Calculated properties

In2GaBSb4 (space group Pmm2) by r2SCAN meta-GGA => unit cell volume (8 atoms) 230.9 Å³
InNbS4 (space group Cmmm) by CHGNet 0.3.0 (machine-learned potential) => unit cell volume (Z = 2) 283.6 Å³
Al2LaLuO6 (space group R32) by DFT (PBEsol) => unit cell volume (hexagonal axes, 30 atoms) 309.6 Å³
RbScV2O7 (space group P2/c) by PBE+U => unit cell volume (Z = 2) 306.2 Å³, volume per atom 13.92 Å³
Mo4Nb3W2 (space group P-3m1) by DFT (PBEsol) => unit cell volume (Z = 1) 144.2 Å³
SSeSi (space group P2/m) by DFT-LDA => unit cell volume (6 atoms) 114.7 Å³, volume per atom 19.11 Å³
AlB5N6 (space group R3) by GFN1-xTB (tight binding) => unit cell volume (hexagonal axes, 36 atoms) 243.5 Å³, volume per atom 6.763 Å³
scheelite-type AsLuO4 by r2SCAN+D3(BJ)-ATM => unit cell volume 267.1 Å³, number of formula units Z 4